Computed values

When hodgkinsonite (Zn2MnSiO4(OH)2) is calculated with r2SCAN+U, the total spin moment is 0.00 μB/formula unit.
We ran DFT-r2SCAN on K2Ti6O13 (C2/m) and found that its total spin moment is 0.00 μB/formula unit.
We ran r2SCAN+rVV10 on BaAg4Se3 (Cmcm) and found that its total spin moment is 0.00 μB/formula unit.
When Co2Ni2SiGe (P3m1) is calculated with MS2 (remark: another spin order may be lower), the total spin moment is 2.2 μB/formula unit.
We ran r2SCAN+D4 on As2Te3 (Pnma) and found that its total spin moment is 0.00 μB/formula unit.
When CdMnI4 (C2/m) is calculated with r2SCAN+rVV10, the total spin moment is 0.00 μB/formula unit.
We ran DFT-PBE on Y12Fe6Pb (Im-3) (remark: another spin order may be lower) and found that its total spin moment is 5.95 μB/formula unit.
When Rb4MnF6 (R-3c) is calculated with r2SCAN+U, the total spin moment is 5.00 μB/formula unit.
When Cd2Sb2AsI (C2/c) is calculated with r2SCAN+rVV10, the total spin moment is 0.00 μB/formula unit.
When CsCl-type LaIn (Pm-3m) is calculated with r2SCAN+rVV10, the total spin moment is 0.00 μB/formula unit.
We ran r2SCAN+U on InV2O4 (I41/amd) and found that its total spin moment is 0.00 μB/formula unit.
When Sr3Co2O4Cl2 (I4/mmm) is calculated with DFT-PBEsol (remark: other calculations of this phase find no net moment), the total spin moment is 4.27 μB/formula unit.
We ran DFT-r2SCAN on V2SiO5 (Fddd) and found that its total spin moment is 0.00 μB/formula unit.
We ran r2SCAN+U on MgNiRe2O6 (R3) and found that its total spin moment is 2.0 μB/formula unit.
We ran r2SCAN+U on MgV2O4 (I41/a) and found that its total spin moment is 0.00 μB/formula unit.
We ran DFT-r2SCAN on PtAl4Ge5 (P-1) and found that its total spin moment is 0.00 μB/formula unit.